Simulation summary

* PtAlTaO6 [P42nm]: r2SCAN shifted to the HSE06 gap ordinary-ray index of refraction at a wavelength of 589 nm 2.32, refractive index along the c axis at 589 nm 2.48
* Sc3NTe3 [P21/c]: r2SCAN shifted to the HSE06 gap refractive index (589 nm, nearly ⊥ bc plane) 3.75, n (E ∥ b, λ = 589 nm) 3.84, refractive index at 589 nm at 7° to the c axis 4.16
* FeHP2O7 [P21/c]: r2SCAN+U shifted to the HSE06 gap n (E ∥ b, λ = 589 nm) 1.72, refractive index n at 42° from [100] (λ = 589 nm) 1.72, refractive index at 589 nm at 17° to the c axis 1.75
* Na2HgZnF8 [P-1]: r2SCAN shifted to the HSE06 gap refractive index n at 45° from [100] (λ = 589 nm) 1.48, refractive index at 589 nm at 27° to the c axis 1.95, refractive index for 589 nm light polarised at an angle of 42° to the b-axis 2.90
* C4H4N2S2 [P21/c]: r2SCAN+rVV10 shifted to the HSE06 gap refractive index n at 38° from [100] (λ = 589 nm) 1.68, n (E ∥ b, λ = 589 nm) 2.17, refractive index at 589 nm at 27° to the c axis 2.46
* Li2CuSbS4 [I-42m]: r2SCAN shifted to the HSE06 gap ordinary-ray index of refraction at a wavelength of 589 nm 3.51, refractive index along the c axis at 589 nm 2.74
* KZnSb [P-6m2]: r2SCAN+rVV10 shifted to the HSE06 gap ordinary-ray index of refraction at a wavelength of 589 nm 3.73, refractive index along the c axis at 589 nm 2.35
* Li3TbY2S6 [C2/m]: r2SCAN shifted to the HSE06 gap index of refraction at 589 nm for light polarized perpendicular to the ab-plane 2.36, refractive index at 589 nm for light polarized along a 2.46, n (E ∥ b, λ = 589 nm) 2.46
* PdF2 [P21/c]: r2SCAN+rVV10 shifted to the HSE06 gap refractive index at 589 nm normal to the bc plane 2.03, n (E ∥ b, λ = 589 nm) 2.07, refractive index along the c axis at 589 nm 2.39
* Tl3La2TmS6 [C2/m]: r2SCAN+rVV10 shifted to the HSE06 gap refractive index at 589 nm for light polarized along a 2.71, n (E ∥ b, λ = 589 nm) 2.71, index of refraction at 589 nm for light polarized perpendicular to the ab-plane 2.76
* Ba3MnRu2O9 [P-3m1]: r2SCAN+U shifted to the HSE06 gap ordinary-ray index of refraction at a wavelength of 589 nm 3.24, refractive index along the c axis at 589 nm 3.37
* Sr3(Se2O5)(SeO3)Cl2 [Pnma]: r2SCAN shifted to the HSE06 gap refractive index at 589 nm for light polarized along a 1.83, n (E ∥ b, λ = 589 nm) 1.89, refractive index along the c axis at 589 nm 1.81